DFT results

Mn7Ge (Imm2) / r²SCAN / B0: 61 GPa
alpha-SnO (P4/nmm) / r2SCAN+rVV10 / B0: 46 GPa [measured: bulk modulus = 35 GPa]
MnTeO4 (I41md) / r2SCAN+U / B0: 171 GPa
Ti2Pt2GaAl (P-6m2) / r²SCAN / B0: 171 GPa
Zr6Co23 (Fm-3m) / r2SCAN+rVV10 / B0: 179 GPa
YBiSe3 (P21/m) / r2SCAN+rVV10 / B0: 34 GPa
half-Heusler LiMgP (F-43m) / r2SCAN+rVV10 / B0: 58 GPa
IrRhNi2Al4 (R-3m) / r²SCAN / B0: 200 GPa
AgPdO(AsO4) (C2/c) / r²SCAN / B0: 109 GPa
CoNi2Cu3Al6 (Cmmm) / HSE06 (remark: doubtful) / B0: 142 GPa
rocksalt strontia / revTPSS / B0: 89 GPa [measured: bulk modulus = 88 GPa (rocksalt, adiabatic)]
Ca2PdAu6 (P-3m1) / r²SCAN / B0: 103 GPa